DFT results

formula & space group & case & theory & remark & result \\
\hline
Al3CuRu2(100) surface & P4/nmm & 10.6 Å slab & GGA-PBEsol & - & work function Φ 4.89 eV \\
VZr2C & P-6m2 & - & PBEsol+DMFT & - & largest screened d-shell local moment in the paramagnetic phase 0.294 μ_B; instantaneous d-shell moment (maximum over sites) 1.813 μ_B; quasiparticle mass renormalization 1.141 \\
Y3SI7 & P3m1 & - & r²SCAN+rVV10 & - & formation energy relative to the convex hull 28 meV/atom; cohesion energy 4.11 eV/atom; theoretical density 4.57 g/cm^3; formation energy E_f calculated with spin–orbit coupling (SOC) -1.704 eV/atom \\
Ga2In6Ba & P4/mmm & - & r²SCAN & - & ε_2^inter(3 eV) 11; ε_2^inter(5 eV) 2.1 \\
GaAlNa2S4 & I-42m & - & GGA-PBEsol & - & volume per atom 19.5 Å³ per atom \\
Sn3MnCu2S8 & R-3m & - & r²SCAN & - & per-atom electron population of the occupied Sn(5p) states 2.0; per-atom electron population of the occupied S(3p) states 4.7; E_F-referenced center of mass of the occupied S 3p partial DOS -3.79 eV \\
RuAuF6 & R-3 & - & vdW-DF-C09 & not the ground state & calculated E_g 0.19 eV \\
NiTaB & P21/m & - & r²SCAN & - & volume per atom 10.9 Å³ per atom \\
PtZn/Si(111) metal-semiconductor junction & - & - & r²SCAN with HSE06 band edges & this method failed its lab check & Schottky barrier height for electrons 0.49 eV; Schottky barrier height for holes 0.63 eV \\
AgMg2InS4 & I-42m & In on Mg's site, in the growth that favours it most & r²SCAN with HSE06 band edges & further charges may be stable & defect formation energy at the valence band maximum (q = +1) -1.42 eV; defect formation energy at the valence band maximum (q = -1) 4.10 eV \\
FrRhS2O8 & P-1 & - & r²SCAN & - & m_e* at 3° from [1−10] 2.2 mₑ; m_e* at 2° from [110] 8.3 mₑ \\
RhSi(100) grown on Cu(100), fit 3 & - & - & r²SCAN+rVV10 & - & ideal work of separation (W_sep) 2.85 J/m^2; minimum distance across the interface d_min 2.24 Å; contact potential across the interface 0.0177 eV \\
PbAgLa & P63mc & - & HSE & - & calculated E_g 0.00 eV \\
Cr5C2 & C2/c & - & r²SCAN & - & per-atom electron population of the occupied Cr(3d) states 5.1; E_F-referenced center of mass of the occupied Cr 3d partial DOS -2.52 eV; per-atom electron population of the occupied C(2p) states 3.3; E_F-referenced center of mass of the occupied C 2p partial DOS -5.11 eV \\
YGa2/InGaAs2(001) metal-semiconductor junction & - & - & r²SCAN with HSE06 band edges & this method failed its lab check & Schottky barrier height for electrons -0.33 eV; Schottky barrier height for holes 0.85 eV \\
Ga4AuTi5 & P4/mmm & - & r²SCAN & - & per-atom electron population of the occupied Ti(3d) states 3.0; E_F-referenced center of mass of the occupied Ti 3d partial DOS -1.50 eV; per-atom electron population of the occupied Au(5d) states 9.6; E_F-referenced center of mass of the occupied Au 5d partial DOS -5.33 eV; per-atom electron population of the occupied Ga(4s) states 1.1; E_F-referenced center of mass of the occupied Ga 4s partial DOS -6.97 eV \\